r2SCAN+rVV10 run on BaZnO2(10-10) [P3121] grown on YOF(0001) [R-3m] finished: interface separation energy = 0.82 J/m^2, closest atomic contact across the interface = 2.00 Å, interfacial dipole shift = -0.47 eV
r2SCAN+rVV10 run on Bi2Se3(0001) [R-3m] grown on MgB7(001) [Imma] finished: interface separation energy = 1.54 J/m^2, closest atomic contact across the interface = 2.04 Å, interfacial dipole shift = 0.487 eV
r2SCAN+rVV10 run on Nb2O5(111) with a Ru(0001) overlayer (remark: this method failed a lab check: a work of adhesion's change between two substrates) finished: work of interfacial separation per unit area = 1.62 J/m^2, effective work of adhesion min(W_sep, 2γ_metal) = 1.62 J/m^2, Young–Dupré contact angle = 120 °
r2SCAN+rVV10 run on InTe(110) [Fm-3m] grown on TlAsS2(001) [P21/c] (remark: this method failed a lab check: work of separation) finished: interface separation energy = 0.319 J/m^2
r2SCAN+rVV10 run on PbTe(100) [Fm-3m] grown on Ge(100) [Fd-3m] finished: interface separation energy = 0.859 J/m^2, closest atomic contact across the interface = 2.67 Å
r2SCAN+rVV10 run on LuS(100) [Fm-3m] grown on Zr2Si(101) [I4/mcm] finished: interface separation energy = 1.87 J/m^2, closest atomic contact across the interface = 2.59 Å, contact potential difference V_CPD = -0.90 eV
r2SCAN+rVV10 run on CaF2(110) [Fm-3m] grown on Y6WO12(10-11) [R-3], fit 2 finished: interface separation energy = 1.54 J/m^2, closest atomic contact across the interface = 2.19 Å, interfacial dipole shift = 0.0167 eV
r2SCAN+rVV10 run on ZrO2(110) [P21/c] grown on CaGe2O5(10-1) [P-1] finished: interface separation energy = 1.71 J/m^2, closest atomic contact across the interface = 1.76 Å, interfacial dipole shift = -2.51 eV
r2SCAN+rVV10 run on PtGe(001) [Pnma] grown on TiSi2(111) [Fddd] finished: interface separation energy = 2.48 J/m^2, closest atomic contact across the interface = 2.31 Å, contact potential difference V_CPD = 0.155 eV
r2SCAN+rVV10 run on Ni3N(10-11) [P6322] grown on MoSe2(0001) [P63/mmc] (remark: this method failed a lab check: work of separation) finished: interface separation energy = 1.53 J/m^2
r2SCAN+rVV10 run on HfO2(111) [Fm-3m] grown on GaN(10-10) [P63mc] finished: interface separation energy = 1.75 J/m^2, closest atomic contact across the interface = 1.92 Å, interfacial dipole shift = -0.08 eV
r2SCAN+rVV10 run on Cr2O3(10-11) [R-3c] grown on Fe2O3(10-11) [R-3c], fit 3 finished: interface separation energy = 4.27 J/m^2, closest atomic contact across the interface = 1.95 Å, interfacial dipole shift = -0.394 eV
r2SCAN+rVV10 run on RuAs2(010) [Pnnm] grown on BaCl2(001) [Pnma] finished: interface separation energy = 0.37 J/m^2, closest atomic contact across the interface = 2.63 Å, interfacial dipole shift = 0.73 eV
r2SCAN+rVV10 run on Ba3SnO(110) [Pm-3m] grown on TiW(110) [Fd-3m] [bcc (110)] finished: interface separation energy = 1.26 J/m^2, closest atomic contact across the interface = 2.81 Å, contact potential difference V_CPD = -2.89 eV
r2SCAN+rVV10 run on C-terminated Ti3AlC(111) with a RuAl(110) overlayer (remark: this method failed its lab check) finished: work of interfacial separation per unit area = 4.60 J/m^2, effective work of adhesion min(W_sep, 2γ_metal) = 4.60 J/m^2, Young–Dupré contact angle = 45 °
r2SCAN+rVV10 run on LaSn3(111) [Pm-3m] grown on Te(10-10) [P3121] (remark: this method failed a lab check: work of separation) finished: interface separation energy = 0.77 J/m^2
r2SCAN+rVV10 run on Pt(110) [Fm-3m] grown on Lu2SiO5(11-1) [C2/c] (remark: this method failed a lab check: work of separation) finished: interface separation energy = 1.45 J/m^2
r2SCAN+rVV10 run on PtSn2(111) [Fm-3m] grown on InGaP2(100) [P-4m2] [zincblende (110)] (remark: this method failed a lab check: work of separation) finished: interface separation energy = 0.98 J/m^2
r2SCAN+rVV10 run on F-43m ZnS(110) on P2/c GdTaO4(010) finished: interface separation energy = 0.579 J/m^2, closest atomic contact across the interface = 2.06 Å, interfacial dipole shift = 0.600 eV
r2SCAN+rVV10 run on I-42d ZnSnSb2(100) on P-4m2 HgCdTe2(001) [zincblende (100)] finished: interface separation work (W_sep) = 0.98 J/m^2, minimum atom–atom separation across the interface = 2.65 Å
r2SCAN+rVV10 run on P63/mmc Hf(0001) on R-3m Ba3V2O8(01-15), fit 3 (remark: this method failed a lab check: work of separation) finished: interface separation energy = 2.18 J/m^2
r2SCAN+rVV10 run on YMg(110) [Pm-3m] grown on Ga2AsP(100) [P-4m2] [zincblende (110)] (remark: this method failed a lab check: work of separation) finished: interface separation energy = 2.40 J/m^2
r2SCAN+rVV10 run on Ni3Sn4(001) [C2/m] grown on TaN(10-10) [P-6m2] finished: interface separation energy = 1.97 J/m^2, closest atomic contact across the interface = 1.93 Å, contact potential difference V_CPD = -1.03 eV
r2SCAN+rVV10 run on Au(111) [Fm-3m] grown on Ru4Si3(001) [Pnma] finished: interface separation energy = 2.97 J/m^2, closest atomic contact across the interface = 2.46 Å, contact potential difference V_CPD = 0.56 eV
r2SCAN+rVV10 run on I-42d ZnSiAs2(100) on Fd-3m Si(110), fit 3 finished: interface separation energy = 1.56 J/m^2, closest atomic contact across the interface = 2.32 Å, interfacial dipole shift = -0.304 eV
r2SCAN+rVV10 run on Li2CO3(001) with a Cu(111) overlayer (remark: this method failed a lab check: a work of adhesion's change between two substrates) finished: work of interfacial separation per unit area = 0.41 J/m^2, effective work of adhesion min(W_sep, 2γ_metal) = 0.41 J/m^2, Young–Dupré contact angle = 141 °
r2SCAN+rVV10 run on BP(111)B [F-43m] grown on InGaO3(0001) [P63/mmc], fit 2 finished: interface separation energy = 2.45 J/m^2, closest atomic contact across the interface = 1.35 Å, interfacial dipole shift = 1.22 eV
r2SCAN+rVV10 run on Cu2SnTe3(101) [Imm2] grown on TaO2(100) [P42/mnm] finished: interface separation energy = 0.42 J/m^2, closest atomic contact across the interface = 2.07 Å, contact potential difference V_CPD = -0.07 eV
r2SCAN+rVV10 run on MoO2(100) [P21/c] grown on W2B(101) [I4/mcm], fit 2 finished: interface separation energy = 2.80 J/m^2, closest atomic contact across the interface = 1.93 Å, contact potential difference V_CPD = -0.178 eV
r2SCAN+rVV10 run on Pt2Si(112) with a Tl(0001) overlayer finished: work of interfacial separation per unit area = 1.71 J/m^2, effective work of adhesion min(W_sep, 2γ_metal) = 0.94 J/m^2, Young–Dupré contact angle = 0 °, equilibrium interface separation d_eq = 2.29 Å
r2SCAN+rVV10 run on MgF2(100) with a Be(0001) overlayer (remark: this method failed a lab check: a work of adhesion's change between two substrates) finished: work of interfacial separation per unit area = 0.20 J/m^2, effective work of adhesion min(W_sep, 2γ_metal) = 0.20 J/m^2, Young–Dupré contact angle = 154 °
r2SCAN+rVV10 run on Ti2AlN(0001) [P63/mmc] grown on Ca2Pt3O8(0001) [R-3m] (remark: this method failed a lab check: work of separation) finished: interface separation energy = 7.98 J/m^2